First-principles data

TiTaSe₄ (P2/m) by r2SCAN+rVV10 => Vzz(Ti) -3.12 ×10²¹ V/m², Ti quadrupolar asymmetry parameter ηQ 0.20, Ti NQCC (absolute value) 18.6 MHz, highest nuclear quadrupole resonance frequency of titanium 3.98 MHz, Vzz(Ta) -15.3 ×10²¹ V/m², Ta quadrupolar asymmetry parameter ηQ 0.24
C₈H₁₁ClOPtS (P-1) by r2SCAN+rVV10 => average volume of platinum atoms by Bader partitioning 23.1 Å^3, average volume of hydrogen atoms by Bader partitioning 6.3 Å^3, average volume of carbon atoms by Bader partitioning 11.4 Å^3, average volume of oxygen atoms by Bader partitioning 19.9 Å^3, average volume of sulfur atoms by Bader partitioning 10.1 Å^3, average volume of chlorine atoms by Bader partitioning 27.5 Å^3
HfNi₂Cu (I4/mmm), (1 0 0) face, thickness t = 5.6 Å by AM05 (remark: doubtful: it includes the strain energy of another functional's geometry) => surface energy γ 2.6 J m⁻²
LaRe₂B₂ (I4/mmm) by DFT-PBEsol => mean density of states in a window of roughly ±0.2 eV centred on EF 0.499 states/eV per atom
Cs₃Ag₂O₄ (Cmcm) by r2SCAN shifted to the HSE06 gap => RI (long-wavelength limit) 2.08, optical dielectric constant 4.31, real part of the complex refractive index at 589 nm 2.77, long-wavelength Δn 0.483, optical anisotropy Δn (589 nm) 1.894, lowest photon energy with direct absorption coefficient α_dir ≥ 1 μm⁻¹ 2.09 eV
Mn₂Co₃Al (Cmmm) by DFT-r2SCAN => shear modulus 102 GPa, elastic modulus (E) 248 GPa
ZrNi₂Au (I-4m2) by DFT-r2SCAN => electronic density of states N(EF) with SO coupling 0.30 per eV per atom
ScAuAl₂ (Cmcm) by DFT-r2SCAN => real part of the dielectric function at 633 nm 3.6, imaginary part of the dielectric function at 633 nm 27
Ta2Rh3Pd3 (Pmmm) by DFT-r2SCAN => average volume of tantalum atoms by Bader partitioning 12.7 Å^3, average volume of rhodium atoms by Bader partitioning 15.7 Å^3, average volume of palladium atoms by Bader partitioning 15.4 Å^3
Na₃LiP₂O₇ (C222₁) by DFT-r2SCAN (remark: signs depend on the cell's orientation) => electro-optic coefficient r41 -0.09 pm/V, electro-optic coefficient r63 0.05 pm/V
K₂Ag(CO₃)₂ (C2/m) by DFT-r2SCAN => maximum spin moment within an atomic sphere 0.25 μB
La₃InS₆ (P2₁2₁2) by DFT-r2SCAN => elastic stiffness C44 34.4 GPa, elastic stiffness C55 34.2 GPa, elastic stiffness C66 27.6 GPa
C₁₂H₁₅ClN₄O₇ (P-1) by r2SCAN+rVV10 => electron effective mass along [101] 2.6 m_e, conduction-band effective mass at 22° from [10−1] 20 m_e
Sc3InO (Pm-3m) by DFT-r2SCAN => softest optical mode frequency at q = 0 (negative if unstable) 152.7 cm-1
LaZn2Ga2 (I4/mmm) by DFT-r2SCAN => elastic stiffness C11 151 GPa, elastic stiffness C12 30.9 GPa, elastic stiffness C13 59.1 GPa, elastic stiffness C33 122 GPa, elastic stiffness C44 66.1 GPa, elastic stiffness C66 50.7 GPa
KYVCl₆ (P-31c) by r2SCAN + spin-orbit coupling => μ_orb of V (spins ∥ c) -0.024 μB, V orbital moment for magnetization along [1 −1 0] -0.024 μB